Computed values

At the DFT (r2SCAN) level, Zn<sub>2</sub>PtLaGe [No. 44] shows a small-sphere absorption in water over the 400–700 nm range of 20 μm²/μm³ and a small-sphere absorption in water over the 700–1350 nm range of 6.1 μm²/μm³. At the DFT (r2SCAN) level, Rh<sub>4</sub>RaO<sub>8</sub> [No. 166] shows a small-sphere absorption in water over the 400–700 nm range of 5.5 μm²/μm³ and a small-sphere absorption in water over the 700–1350 nm range of 5.5 μm²/μm³. According to DFT (r2SCAN), In<sub>5</sub>S<sub>7</sub> [No. 12] has a small-sphere absorption in water over the 400–700 nm range of 5.9 μm²/μm³ and a small-sphere absorption in water over the 700–1350 nm range of 6.9 μm²/μm³. According to DFT (r2SCAN), WMo2Fe [Cmmm] has a small-sphere absorption in water over the 400–700 nm range of 10 μm²/μm³ and a small-sphere absorption in water over the 700–1350 nm range of 3.7 μm²/μm³. According to DFT (r2SCAN), Ni<sub>3</sub>Fe<sub>2</sub>La [No. 191] has a small-sphere absorption in water over the 400–700 nm range of 13 μm²/μm³ and a small-sphere absorption in water over the 700–1350 nm range of 4.5 μm²/μm³. According to DFT (r2SCAN), Pd<sub>2</sub>BaGe<sub>3</sub> [No. 63] has a small-sphere absorption in water over the 400–700 nm range of 22 μm²/μm³ and a small-sphere absorption in water over the 700–1350 nm range of 5.8 μm²/μm³. At the DFT (r2SCAN) level, Ca2GeN [Cmcm] shows a small-sphere absorption in water over the 400–700 nm range of 25 μm²/μm³ and a small-sphere absorption in water over the 700–1350 nm range of 5.3 μm²/μm³. At the DFT (r2SCAN) level, Ca8N [Fm-3m] shows a small-sphere absorption in water over the 400–700 nm range of 62 μm²/μm³ and a small-sphere absorption in water over the 700–1350 nm range of 11 μm²/μm³. According to DFT (r2SCAN), Ga<sub>2</sub>Ag<sub>9</sub>Ca<sub>3</sub> [No. 71] has a small-sphere absorption in water over the 400–700 nm range of 25 μm²/μm³ and a small-sphere absorption in water over the 700–1350 nm range of 3.1 μm²/μm³. At the DFT (r2SCAN) level, Sn<sub>2</sub>PtSr [No. 11] shows a small-sphere absorption in water over the 400–700 nm range of 19 μm²/μm³ and a small-sphere absorption in water over the 700–1350 nm range of 9.5 μm²/μm³. According to DFT (r2SCAN), Sn<sub>2</sub>Al<sub>2</sub>Ca<sub>3</sub> [No. 71] has a small-sphere absorption in water over the 400–700 nm range of 12 μm²/μm³ and a small-sphere absorption in water over the 700–1350 nm range of 4.3 μm²/μm³. According to DFT (r2SCAN), Rh2SnSi [P21/c] has a small-sphere absorption in water over the 400–700 nm range of 13 μm²/μm³ and a small-sphere absorption in water over the 700–1350 nm range of 5.9 μm²/μm³.